Simulation summary

LaBiGa2O6 (R3) by r2SCAN+D3(BJ)-ATM -> unit cell volume (hexagonal axes, 30 atoms) 353.4 Å³, volume per atom 11.78 Å³
CuPt-ordered Ga2PAs by DFT (PBEsol) -> unit cell volume (hexagonal axes) 256.1 Å³, number of formula units Z 3
Bi2Y5O6F9 (C2) by r2SCAN meta-GGA -> unit cell volume (Z = 4) 1192 Å³, volume per atom 13.54 Å³
Sn2InY2 (P4/mbm) by r2SCAN+D3(BJ)-ATM -> cell volume (10 atoms) 265.9 Å³
high-pressure rhombohedral KO3Cl by MACE-MPA-0 (machine-learned potential) (remark: doubtful: it relaxed to a cell whose proportions differ from the given one's by over 8%) -> volume of the unit cell (hexagonal axes) 284.2 Å³, number of atoms in the cell 15, volume per atom 18.94 Å³
NaK2AgO2 (I4/mmm) by HSE06 hybrid DFT -> cell volume (12 atoms) 258.6 Å³
PbNb5 (P2/m) by r2SCAN+rVV10+SOC -> conventional cell volume 111.9 Å³, number of formula units Z 1
Er (P63/mmc) by HSEsol -> cell volume V 60.98 Å³, number of atoms in the cell 2
Ni3Li2O3F2 (I4/mmm) by PBE+U -> unit-cell volume (20 atoms) 181.4 Å³
Ca3Sc3Si2TaO14 (P321) by r2SCAN meta-GGA -> unit cell volume (23 atoms) 301.0 Å³
BaSr2V2O8 (R3m) by revPBE0 -> volume of the conventional unit cell (hexagonal axes) 591.5 Å³, number of atoms in the cell 39
SrMn4O8 (R-3m) by WC -> volume of the conventional unit cell (hexagonal axes) 484.5 Å³, number of formula units Z 3
MoIr3 (P63/mmc) by DFT (PBEsol) -> cell volume (Z = 2) 113.9 Å³
W3MoO12 (P1) by HISS -> conventional cell volume 216.3 Å³, number of formula units Z 1, volume per atom 13.52 Å³
CsICl6 (R-3m) by HSE06 hybrid DFT -> unit cell volume (hexagonal axes) 851.4 Å³, number of formula units Z 3
K2Cu4Te3 (P-62m) by r2SCAN+rVV10 -> unit cell volume (9 atoms) 257.9 Å³
ZnMgSi2As4 (Pc) by r2SCAN meta-GGA -> volume of the unit cell (16 atoms) 360.0 Å³
LaRh2Cu4 (I4/mmm) by r2SCAN-L -> cell volume 216.4 Å³, number of formula units Z 2
Pt6Mg5Ca (Cmmm) by r2SCAN meta-GGA -> volume of the unit cell (Z = 2) 390.4 Å³
Cs3RbCu2P2 (Pm) by PET-MAD-S 1.6 (machine-learned potential) -> cell volume 254.5 Å³, number of formula units Z 1
FeCr2S4 (P-3m1) by DFT (PBE) -> unit-cell volume 244.4 Å³, number of formula units Z 2, volume per atom 17.46 Å³
Pb5SSe3Te (I4mm) by HISS -> unit cell volume (20 atoms) 599.7 Å³
GaAlSTeSe (P1) by PET-OMat-S (machine-learned potential) -> volume of the unit cell 276.7 Å³, number of formula units Z 2
Ti2LaN2 (Immm) by r2SCAN meta-GGA -> volume of the conventional unit cell 153.0 Å³, number of formula units Z 2
ZnLa (Pm-3m) by DFT (PBE) -> volume of the conventional unit cell (Z = 1) 53.28 Å³
Hf4ZrS10 (C2/m) by SevenNet-l3i5 (machine-learned potential) -> volume of the conventional unit cell 586.3 Å³, number of atoms in the cell 30, volume per atom 19.54 Å³
Ti2AgIn (P4/mmm) by DFT (PBEsol) -> unit-cell volume (Z = 1) 69.57 Å³
Al12Bi2Sr6O27 (R3) by r2SCAN meta-GGA -> unit-cell volume (hexagonal axes) 1954 Å³, number of atoms in the cell 141
Ti3HfSi3Ge (Pm) by DFT (PBEsol) -> unit-cell volume 122.8 Å³, number of formula units Z 1, volume per atom 15.35 Å³
BiY2O5 (P-1) by r2SCAN+rVV10 -> volume of the conventional unit cell 463.0 Å³, number of atoms in the cell 32, volume per atom 14.47 Å³
Ti3N2 (R-3c) by DFT (PBEsol) -> cell volume V (hexagonal axes) 327.0 Å³, number of formula units Z 6
Al5P3Sb2 (I-4m2) by r2SCAN meta-GGA -> volume of the unit cell 475.5 Å³, number of formula units Z 2